Ca2Au3In intermetallic (Imm2, #44) / DFT (r2SCAN) / worst-axis ρ_0λ 19.9 ×10⁻¹⁶ Ω m²
YPd2Ga intermetallic (R-3m, #166) / DFT (r2SCAN) / worst-axis ρ_0λ 17.0 ×10⁻¹⁶ Ω m²
Y2Zn15Al2 intermetallic (R-3m, #166) / DFT (r2SCAN) / worst-axis ρ_0λ 24.4 ×10⁻¹⁶ Ω m²
YMn2Al5 intermetallic (I4/mmm, #139) / DFT (r2SCAN) / worst-axis ρ_0λ 71.9 ×10⁻¹⁶ Ω m²